Formula & Space group & Method & Result \\
\hline
BiMoO3 & P21/c & r²SCAN+rVV10 & volume of the unit cell 1160 Å³; number of atoms in the cell 80; volume per atom 14.50 Å³ \\
CaScLiS3 & C2/m & r²SCAN+rVV10 & volume of the unit cell 461.2 Å³; number of formula units Z 4 \\
Si3GeTe4I4 & P1 & BEEF-vdW & volume of the unit cell 494.7 Å³; number of atoms in the cell 12 \\
L12 TiNi$_3$ & - & HSE12s & volume of the unit cell 44.88 Å³; number of formula units Z 1; volume per atom 11.22 Å³ \\
orthorhombic Nb$_5$Au$_2$Zn & Pmm2, no. 25 & r²SCAN & volume of the unit cell 138.3 Å³; number of formula units Z 1 \\
hexagonal Ti$_2$SbTe$_2$ & P6$_3$/mmc, no. 194 & r²SCAN & volume of the unit cell (Z = 2) 260.3 Å³; volume per atom 26.03 Å³ \\
Ti2AlRuN4 & P-6m2 & MS-PBEl & volume of the unit cell (Z = 1) 77.27 Å³ \\
NaCu2VS4 & P-42m & HSE06 & volume of the unit cell (8 atoms) 203.0 Å³; volume per atom 25.38 Å³ \\